Simulation summary

VMoAs2 [P-3m1] (on the lattice of VMoP2) was studied in PBEsol+DMFT, where its electronic specific-heat coefficient γ equals 6.824 mJ/(mol K²).
the tetragonal RhPtNi2 (1 0 0) surface [I-4m2] (thickness t = 7.3 Å) was studied in PBEsol+DMFT, where its electronic specific-heat coefficient γ equals 36.664 mJ/(mol K²).
orthorhombic RuW3O8 [Immm] was studied in PBEsol+DMFT, where its electronic specific-heat coefficient γ equals 17.41 mJ/(mol K²).
Within PBEsol+DMFT, tetragonal Co2PtNiN [P4/mmm] (under an applied pressure of 10 GPa) is found to have an electronic specific-heat coefficient γ of 58.15 mJ/(mol K²).
tetragonal TaNi2Al3 [P4/mmm] was studied in PBEsol+DMFT, where its electronic specific-heat coefficient γ equals 5.184 mJ/(mol K²).
Within PBEsol+DMFT, orthorhombic FeCo2B [Pnma] ((100) biaxial strain, ε = -1%) is found to have an electronic specific-heat coefficient γ of 49.24 mJ/(mol K²).
Within PBEsol+DMFT, CaFe2Si2 [I4/mmm] (+1% uniaxial strain along [100]) is found to have an electronic specific-heat coefficient γ of 45.110 mJ/(mol K²).
Within PBEsol+DMFT, orthorhombic Fe2Co3Ir7 [Cmmm] is found to have an electronic specific-heat coefficient γ of 82.56 mJ/(mol K²).
Within PBEsol+DMFT, Ba2Nb5O9 [P4/mmm] (+2% biaxial strain in the (001) plane) is found to have an electronic specific-heat coefficient γ of 10.29 mJ/(mol K²).
hexagonal VSn [P6/mmm] ((10-10) biaxial strain, ε = -2%) was studied in PBEsol+DMFT, where its electronic specific-heat coefficient γ equals 7.072 mJ/(mol K²).
Within PBEsol+DMFT, YTiN2 [R-3m] is found to have an electronic specific-heat coefficient γ of 3.264 mJ/(mol K²).
trigonal Mo2Si [P-31m] was studied in PBEsol+DMFT, where its electronic specific-heat coefficient γ equals 3.126 mJ/(mol K²).
Within PBEsol+DMFT, orthorhombic TiNb2Mo3 [Cmmm] is found to have an electronic specific-heat coefficient γ of 17.304 mJ/(mol K²).
the tetragonal MgTi2Nb (1 1 0) surface [P4/mmm] (thickness t = 4.7 Å) was studied in PBEsol+DMFT (remark: doubtful: the k-mesh, or the interpolation on it, may be too coarse), where its electronic specific-heat coefficient γ equals 24.908 mJ/(mol K²).
Within PBEsol+DMFT, tetragonal Ti4Mn3Pd [P4/mmm] is found to have an electronic specific-heat coefficient γ of 28.400 mJ/(mol K²).
Within PBEsol+DMFT, orthorhombic VRhCoPd [Pmmm] is found to have an electronic specific-heat coefficient γ of 16.988 mJ/(mol K²).
Within PBEsol+DMFT, monoclinic FeV2S6 [C2/m] is found to have an electronic specific-heat coefficient γ of 8.937 mJ/(mol K²).
Within PBEsol+DMFT, V3MnIr4 [Cmmm] is found to have an electronic specific-heat coefficient γ of 45.264 mJ/(mol K²).
Within PBEsol+DMFT, the orthorhombic RhPtGe2 (0 1 0) surface [Pmn21] (thickness t = 5.5 Å) is found to have an electronic specific-heat coefficient γ of 5.828 mJ/(mol K²).
Co4AlInGaGe [Pmm2] was studied in PBEsol+DMFT, where its electronic specific-heat coefficient γ equals 40.656 mJ/(mol K²).
Al2ZrTi [P4mm] was studied in PBEsol+DMFT, where its electronic specific-heat coefficient γ equals 9.588 mJ/(mol K²).
Within PBEsol+DMFT, the monoclinic Pt5Ni4 (0 0 1) surface [C2/m] (thickness t = 7.6 Å) is found to have an electronic specific-heat coefficient γ of 65.142 mJ/(mol K²).
cubic Fe2AgS4 [Fd-3m] was studied in PBEsol+DMFT (remark: not the ground state), where its electronic specific-heat coefficient γ equals 59.276 mJ/(mol K²).
Within PBEsol+DMFT, tetragonal Ti3CuRh2 [P4/mmm] is found to have an electronic specific-heat coefficient γ of 19.950 mJ/(mol K²).